Task: estimate the DFT-HSE06 result for Na2Ca(O2)2 in I-42d.
Answer: unit-cell volume (28 atoms) 380.0 Å³ and volume per atom 13.57 Å³